Crystal & Symmetry & Case & Method & Remark & Result \\
\hline
Fr2KGdCl6 & Fm-3m & - & r2SCAN+rVV10 & - & volume per atom 34.8 Å3/atom \\
calcium aluminum silicide (CaAl$_2$Si$_2$) & P$\bar{3}$m1, No. 164 & - & HSE06 with spin–orbit coupling & - & a-axis Seebeck coefficient α$_a$ (undoped, T = 300 K) -53 uV/K; a-axis Seebeck coefficient α$_a$ (undoped, T = 600 K) -72 uV/K; a-axis Seebeck coefficient α$_a$ (undoped, T = 900 K) -79 uV/K; c-axis Seebeck coefficient α$_c$ (undoped, T = 300 K) 32 uV/K; c-axis Seebeck coefficient α$_c$ (undoped, T = 600 K) 76 uV/K; c-axis Seebeck coefficient α$_c$ (undoped, T = 900 K) 91 uV/K \\
V$_5$Ge$_2$As & I4/mcm, No. 140 & - & r²SCAN & - & average interband ε₂ between 800 and 2500 nm 35 \\
rubidium nickel hydride (RbNiH$_3$) & P6$_3$/mmc, No. 194 & - & r²SCAN & - & ΔH$_f$ -0.26 eV per atom \\
Co$_7$Ta$_6$ mu phase & - & - & r²SCAN & - & ρ$_{calc}$ 13.95 g/cm3; signed distance to the hull of all other phases (positive above) 55 meV atom⁻¹; E$_{coh}$ 6.35 eV per atom; total density of states (TDOS) at E$_F$ 0.78 per eV per atom \\
Hg4CdS5 & P3m1 & holes & r2SCAN with spin–orbit coupling & The undoped crystal's own electrons and holes change the coefficient by 10 μV/K or more up to 10¹⁹ per cm³ at 300 K, up to 10²⁰ at 600 K and up to 10²⁰ at 900 K, and the second set's often at heavier doping and lower temperature too. Those values, of which some even have their sign reversed, hang on the gap, and on giving electrons and holes the same relaxation time. r2SCAN usually makes a gap too narrow & absolute Seebeck coefficient S(T = 300 K) at doping level N = 1e+18 cm⁻³ -78 uV/K; absolute Seebeck coefficient S(T = 300 K) at doping level N = 1e+19 cm⁻³ 227 uV/K; absolute Seebeck coefficient S(T = 300 K) at doping level N = 1e+20 cm⁻³ 133 uV/K; absolute Seebeck coefficient S(T = 300 K) at doping level N = 1e+21 cm⁻³ 49 uV/K \\
BaSn$_2$O$_4$H$_2$ & P2$_1$/m, No. 11 & Cl on the O site ($\mathrm{Cl_{O}}$), crystallographic site 2e, x/a = 0.53, y/b = 0.25, z/c = 0.36 & DD-RSH-CAM & - & (+1/-1) CTL above the VBM 2.55 eV; (+1/-1) CTL below the CBM 0.78 eV \\
TiPtS4 & P2/m & - & rev-vdW-DF2 & - & ΔH$_f$ -0.90 eV per atom \\
rhodium(110)–1L-MoSSe (S side down) interface & - & - & r2SCAN+rVV10 with HSE06 band edges & this method failed a lab check: a barrier's change between two contacts, against spectra & E$_c$ − E$_F$ at the interface 0.71 eV; E$_F$ − E$_v$ at the interface 1.237 eV \\
Co-Pt-Zn compound CoPt$_{14}$Zn & Amm2, No. 38 & - & r²SCAN & - & largest local spin moment inside an integration sphere 2.32 μ_B \\
Cu6AuAl & P-6m2 & - & r²SCAN & - & plasma frequency 6.70 eV; RMS Fermi velocity 9.06 ×10⁵ m/s; resistivity–mean free path product (ρλ) 10.3 ×10⁻¹⁶ Ω m²; min. plasma freq. 6.20 eV; maximum plasma energy ħω_p 7.59 eV; figure of merit ρλ along the optimal transport axis 8.25 ×10⁻¹⁶ Ω m² \\
hafnium niobium oxide glass (Nb/(Hf+Nb) = 0.44) & - & - & r²SCAN & a learned potential made the glass & total dielectric constant (electronic + ionic) 19.3 \\
Se-Ge-Ga glass (28 at.% Ge and 17 at.% Ga, balance Se) & - & - & r2SCAN+rVV10 & a learned potential made the glass & c$_v$ (harmonic, 100 K) 0.227 J/(g K); c$_v$ (harmonic, 150 K) 0.273 J/(g K); c$_v$ (harmonic, 200 K) 0.295 J/(g K); c$_v$ (harmonic, 250 K) 0.307 J/(g K); c$_v$ (harmonic, 300 K) 0.313 J/(g K); c$_v$ (harmonic, 400 K) 0.320 J/(g K) \\
cobalt silicide (Co$_2$Si) & Fm$\bar{3}$m, No. 225 & +2% (001) biaxial strain & WC & - & net magnetic moment μ 0.16 μ_B/atom \\
calcium silver bismuth sulfide (Ca$_2$AgBiS$_4$) & Fmm2, No. 42 & vanadium on the Ca site, defect formation energy minimized over growth conditions & r2SCAN with HSE06 band edges & - & midgap formation energy 0.93 eV \\
SrCaAs2 & P-62m & - & HSE06 with spin–orbit coupling & - & a-axis Seebeck coefficient α$_a$ (undoped, T = 300 K) 829 uV/K; a-axis Seebeck coefficient α$_a$ (undoped, T = 600 K) 511 uV/K; a-axis Seebeck coefficient α$_a$ (undoped, T = 900 K) 398 uV/K; c-axis Seebeck coefficient α$_c$ (undoped, T = 300 K) -834 uV/K; c-axis Seebeck coefficient α$_c$ (undoped, T = 600 K) -522 uV/K; c-axis Seebeck coefficient α$_c$ (undoped, T = 900 K) -402 uV/K \\
praseodymium copper silicide (PrCuSi) & P6$_3$/mmc, No. 194 & - & HSE & 4f levels left out & theoretical VBM–CBM gap 0.00 eV \\
scandium tin arsenide (Sc$_{10}$Sn$_3$As$_3$) & P$\bar{6}$2m, No. 189 & - & r²SCAN & - & theoretical E$_g$^SOC 0.00 eV \\
sodium zirconium telluride (NaZr$_3$Te$_6$) & P$\bar{3}$m1, No. 164 & - & optB86b-vdW & - & theoretical VBM–CBM gap 0.00 eV \\
ordered Hf$_{0.25}$Ti$_{0.75}$O$_2$ & C222, No. 21 & - & r2SCAN+rVV10 & - & volume per atom 12.0 Å3/atom \\
SnZrSSe$_3$ & Pmn2$_1$, No. 31 & two-dimensional structure, number of layers: 2 & r2SCAN+D3(BJ) & - & cleaving energy 0.31 J/m^2 \\
magnesium zinc bromide (MgZn$_2$Br$_6$) & C2/c, No. 15 & - & r2SCAN+rVV10 & - & effective mass of electrons 0.33 m_e \\
Zn-In compound Zn$_4$In & Cmcm, No. 63 & - & r²SCAN & - & spectral extent of optical hyperbolicity 0.00 eV; average interband ε₂ between 800 and 2500 nm 63 \\
barium technetium bromide (BaTcBr$_6$) & C2/m, No. 12 & - & r2SCAN+rVV10 & - & separation of the two highest valence bands in the VBM spin channel 0.27 eV \\